First-principles data

| Compound | Symmetry | System | Functional | Remark | Result |
|---|---|---|---|---|---|
| HfO2 | Pca21 | F on O's site next to La on Hf's site | PBE0 | the host may rearrange around F_O–La_Hf(+2) | charge-state transition level (+1/+2) referenced to the VBM 0.84 eV |
| a-ZrO2 | - | Zn_i defect, mean over sites | DFT-HSE06 | this method failed its lab check; a learned potential made the glass | charge-state transition level (+1/+2) referenced to the VBM 4.25 eV; charge-state transition level (+1/+2) under the CBM 0.96 eV; charge-state transition level (0/+1) referenced to the VBM 3.60 eV; charge-state transition level (0/+1) under the CBM 1.61 eV; charge-state transition level (0/+2) referenced to the VBM 3.92 eV; charge-state transition level (0/+2) under the CBM 1.29 eV |